At the r²SCAN level, Zr6TiRh5 (space group Immm) shows a Zr 4d partial density of states at the Fermi level per eV per Zr atom of 0.79, a Ti 3d partial density of states at the Fermi level per eV per Ti atom of 0.63 and a Rh 4d partial density of states at the Fermi level per eV per Rh atom of 0.60.

According to r²SCAN, AlIn$_{2}$Sr$_{8}$ (space group Immm) has a Sr 4d partial density of states at the Fermi level per eV per Sr atom of 0.52, an In 5s partial density of states at the Fermi level per eV per In atom of 0.015, an In 5p partial density of states at the Fermi level per eV per In atom of 0.23 and an Al 3p partial density of states at the Fermi level per eV per Al atom of 0.30.

According to r²SCAN, GaPdPt$_{2}$ (space group Fmmm) has a Pt 5d partial density of states at the Fermi level per eV per Pt atom of 0.62, a Pd 4d partial density of states at the Fermi level per eV per Pd atom of 0.62, a Ga 4s partial density of states at the Fermi level per eV per Ga atom of 0.11 and a Ga 4p partial density of states at the Fermi level per eV per Ga atom of 0.12.

At the r²SCAN level, Al$_{3}$TiSc$_{5}$ (space group P6$_{3}$/mcm) shows a Sc 3d partial density of states at the Fermi level per eV per Sc atom of 1.18, a Ti 3d partial density of states at the Fermi level per eV per Ti atom of 0.49 and an Al 3p partial density of states at the Fermi level per eV per Al atom of 0.21.

At the r²SCAN level, AlFe$_{5}$Si$_{4}$ (space group P4/mmm) shows a Fe 3d partial density of states at the Fermi level per eV per Fe atom of 0.28, an Al 3p partial density of states at the Fermi level per eV per Al atom of 0.075 and a Si 3p partial density of states at the Fermi level per eV per Si atom of 0.046.

At the r²SCAN level, GaZn$_{3}$Ir$_{2}$ (space group C2/c) shows an Ir 5d partial density of states at the Fermi level per eV per Ir atom of 0.58, a Zn 3d partial density of states at the Fermi level per eV per Zn atom of 0.014, a Ga 4s partial density of states at the Fermi level per eV per Ga atom of 0.068 and a Ga 4p partial density of states at the Fermi level per eV per Ga atom of 0.33.

According to r²SCAN, Zn$_{11}$Zr$_{9}$Sc$_{4}$ (space group Cmmm) has a Sc 3d partial density of states at the Fermi level per eV per Sc atom of 0.73, a Zr 4d partial density of states at the Fermi level per eV per Zr atom of 0.93 and a Zn 3d partial density of states at the Fermi level per eV per Zn atom of 0.012.

According to r²SCAN, Ni$_{3}$Mg$_{2}$Si Laves phase has a Ni 3d partial density of states at the Fermi level per eV per Ni atom of 0.46 and a Si 3p partial density of states at the Fermi level per eV per Si atom of 0.37.

At the r2SCAN+rVV10 level, La$_{3}$SbTe$_{2}$ (space group C2/c) shows a La 5d partial density of states at the Fermi level per eV per La atom of 0.74, a La 4f partial density of states at the Fermi level per eV per La atom of 0.16, a Sb 5s partial density of states at the Fermi level per eV per Sb atom of 0.003, a Sb 5p partial density of states at the Fermi level per eV per Sb atom of 0.094, a Te 5s partial density of states at the Fermi level per eV per Te atom of 0.003 and a Te 5p partial density of states at the Fermi level per eV per Te atom of 0.062.

According to r²SCAN, RuCo$_{2}$Y$_{2}$ (space group C2/c) has an Y 4d partial density of states at the Fermi level per eV per Y atom of 0.37, a Co 3d partial density of states at the Fermi level per eV per Co atom of 0.49 and a Ru 4d partial density of states at the Fermi level per eV per Ru atom of 0.46.

According to r²SCAN, LaY2Ag2Al7 (space group R-3m) has a La 5d partial density of states at the Fermi level per eV per La atom of 0.73, a La 4f partial density of states at the Fermi level per eV per La atom of 0.076, an Y 4d partial density of states at the Fermi level per eV per Y atom of 0.83, an Ag 4d partial density of states at the Fermi level per eV per Ag atom of 0.042 and an Al 3p partial density of states at the Fermi level per eV per Al atom of 0.23.

According to r²SCAN, ScY$_{2}$As$_{2}$ (space group P4/mbm) has an Y 4d partial density of states at the Fermi level per eV per Y atom of 0.86, a Sc 3d partial density of states at the Fermi level per eV per Sc atom of 1.38, an As 4s partial density of states at the Fermi level per eV per As atom of 0.006 and an As 4p partial density of states at the Fermi level per eV per As atom of 0.057.

According to r²SCAN, Ni$_{2}$N (space group P4/mmm) has a Ni 3d partial density of states at the Fermi level per eV per Ni atom of 0.71 and a N 2p partial density of states at the Fermi level per eV per N atom of 0.47.

According to r2SCAN+rVV10, P1 Si1 Te2 Th4 (space group P2/m, No. 10) has a Th 6d partial density of states at the Fermi level per eV per Th atom of 0.83, a Th 5f partial density of states at the Fermi level per eV per Th atom of 0.36, a Si 3p partial density of states at the Fermi level per eV per Si atom of 0.055, a P 3p partial density of states at the Fermi level per eV per P atom of 0.035, a Te 5s partial density of states at the Fermi level per eV per Te atom of 0.004 and a Te 5p partial density of states at the Fermi level per eV per Te atom of 0.061.

According to r²SCAN, ZrNiAl3 (space group P21/m) has a Zr 4d partial density of states at the Fermi level per eV per Zr atom of 1.06, a Ni 3d partial density of states at the Fermi level per eV per Ni atom of 0.30 and an Al 3p partial density of states at the Fermi level per eV per Al atom of 0.19.

According to r²SCAN, Zn$_{2}$Ni$_{2}$Y (space group I4/mmm) has an Y 4d partial density of states at the Fermi level per eV per Y atom of 0.77, a Ni 3d partial density of states at the Fermi level per eV per Ni atom of 0.41 and a Zn 3d partial density of states at the Fermi level per eV per Zn atom of 0.014.

At the r²SCAN level, NaGdRhH6 (space group F-43m) shows a Gd 5d partial density of states at the Fermi level per eV per Gd atom of 0.50, a Gd 4f partial density of states at the Fermi level per eV per Gd atom of 0.25, a Rh 4d partial density of states at the Fermi level per eV per Rh atom of 0.46 and a H 1s partial density of states at the Fermi level per eV per H atom of 0.046.

At the r²SCAN level, In$_{3}$Nb$_{2}$Y$_{4}$C$_{3}$ (space group C2/c) shows an Y 4d partial density of states at the Fermi level per eV per Y atom of 0.47, a Nb 4d partial density of states at the Fermi level per eV per Nb atom of 0.68, an In 5s partial density of states at the Fermi level per eV per In atom of 0.042, an In 5p partial density of states at the Fermi level per eV per In atom of 0.25 and a C 2p partial density of states at the Fermi level per eV per C atom of 0.12.

According to r2SCAN+rVV10, Bi$_{2}$Ag$_{2}$Ca (space group Cmcm) has a Ca 3d partial density of states at the Fermi level per eV per Ca atom of 0.33, an Ag 4d partial density of states at the Fermi level per eV per Ag atom of 0.075, a Bi 6s partial density of states at the Fermi level per eV per Bi atom of 0.022 and a Bi 6p partial density of states at the Fermi level per eV per Bi atom of 0.70.

At the r²SCAN level, GaAg$_{2}$ (space group Cmcm) shows an Ag 4d partial density of states at the Fermi level per eV per Ag atom of 0.052, a Ga 4s partial density of states at the Fermi level per eV per Ga atom of 0.12 and a Ga 4p partial density of states at the Fermi level per eV per Ga atom of 0.37.

According to r2SCAN+rVV10, Sn$_{4}$SbTe$_{2}$Se (space group P2/m) has a Se 4p partial density of states at the Fermi level per eV per Se atom of 0.21.

According to r²SCAN, TiPuCa$_{2}$N$_{4}$ (space group P2/m) has a Ca 3d partial density of states at the Fermi level per eV per Ca atom of 0.027, a Pu 6d partial density of states at the Fermi level per eV per Pu atom of 0.017, a Pu 5f partial density of states at the Fermi level per eV per Pu atom of 0.26, a Ti 3d partial density of states at the Fermi level per eV per Ti atom of 0.081 and a N 2p partial density of states at the Fermi level per eV per N atom of 0.024.

At the r²SCAN level, Ga$_{2}$YLa (space group P4/mmm) shows a La 5d partial density of states at the Fermi level per eV per La atom of 0.56, a La 4f partial density of states at the Fermi level per eV per La atom of 0.12, an Y 4d partial density of states at the Fermi level per eV per Y atom of 0.46, a Ga 4s partial density of states at the Fermi level per eV per Ga atom of 0.050 and a Ga 4p partial density of states at the Fermi level per eV per Ga atom of 0.29.

According to r²SCAN, BaGa4Ge3 (space group P4/mmm) has a Ba 5d partial density of states at the Fermi level per eV per Ba atom of 0.25, a Ga 4s partial density of states at the Fermi level per eV per Ga atom of 0.081, a Ga 4p partial density of states at the Fermi level per eV per Ga atom of 0.22, a Ge 4s partial density of states at the Fermi level per eV per Ge atom of 0.081 and a Ge 4p partial density of states at the Fermi level per eV per Ge atom of 0.15.